Simulation summary

We ran PET-OMAD-S (machine-learned potential) on Zr5TaGe4 (P4/m) (biaxially strained by +2% in the (001) plane) and found that its strain energy is 9.801 meV atom⁻¹ and its mean in-plane stress (negative in compression) is 4.221 GPa.

When InGa2TeSe2 (P3m1) (biaxially strained by +3.6% in the (0001) plane) is calculated with r2SCAN+D3(BJ), the strain energy is 20.23 meV atom⁻¹ and the mean in-plane stress (negative in compression) is 3.024 GPa.

When Ti3Nb3Ge4 (Amm2) (+2% (001) biaxial strain, out-of-plane dimension fixed) is calculated with SevenNet-l3i5 (machine-learned potential), the strain energy is 12.59 meV atom⁻¹ and the mean in-plane stress (negative in compression) is 5.821 GPa.

We ran MACE-MPA-0 (machine-learned potential) on MnHg3Se4 (P-43m) (biaxially strained by +0.5% in the (111) plane) and found that its strain energy is 0.317 meV atom⁻¹ and its mean in-plane stress (negative in compression) is 0.345 GPa.